Calculated properties

Within AMSET without the carriers' screening of phonons (r²SCAN's bands fitted to HSE06's, with spin-orbit coupling), Li3HTe [Pm-3m] (temperature: 900, bands: hse06, carriers: holes, doping: 19) is found to have a thermoelectric power from AMSET for 10¹⁹ holes/cm³ at 900 K of 450 μV K⁻¹, an AMSET power factor S²σ at optimal hole doping at 900 K of 16.2 μW/(cm K²), an AMSET best-axis power factor S²σ at optimal hole doping at 900 K of 16.2 μW/(cm K²), an AMSET p-type PF_best/PF_worst at 900 K and the optimal doping for the best axis of 1.0 and a figure of merit zT at 900 K and optimal hole doping, using an assumed value of κl of 0.78.